Compound  Symmetry  Method  Result
Ti4Au2AlN2  P63/mmc  r²SCAN  calculated density 8.60 g cm⁻³; E<sub>compound</sub> − E<sub>competing</sub> phases 53 meV/atom; energy of cohesion 5.43 eV/atom; density of states at the Fermi level 0.65 per eV per atom
Au<sub>3</sub>IrSr<sub>2</sub>Ge<sub>4</sub>  P-4m2, no. 115  r²SCAN  occupation n_4p per Ge atom 3.1; barycentre of the filled part of the Ge 4p band referenced to the Fermi energy -3.55 eV